a-Si0.7Ca0.24B0.06O1.346N0.256 / r2SCAN+rVV10 (remark: a learned potential made the glass) / specific heat capacity in the harmonic approximation at 500 K: 0.942 J g⁻¹ K⁻¹ / specific heat capacity in the harmonic approximation at 600 K: 1.00 J g⁻¹ K⁻¹